Within Boltzmann equation in r²SCAN+U, Ni₂In₂O₇ (Fd3̄m) (temperature: 300, grain: 50) is found to have a Tr(κph)/3 at 300 K from the phonon Boltzmann equation at the r2SCAN+U level of 7.41 W/(m K), a r2SCAN+U BTE phonon thermal conductivity κph in the direction of poorest heat conduction at 300 K of 7.41 W/(m K), a r2SCAN+U Boltzmann-transport phonon thermal conductivity anisotropy factor (highest/lowest direction) at T = 300 K of 1.00, a mean fractional linewidth ⟨Γ/ω⟩ at T = 300 K from the r2SCAN+U phonon Boltzmann equation of 2.08 %, an off-diagonal share of the phonon thermal conductivity at 300 K in an r2SCAN+U BTE calculation of 9.83 % and a κl,avg at T = 300 K and grain size d = 50 nm from r²SCAN+U of 3.9 W/(m K).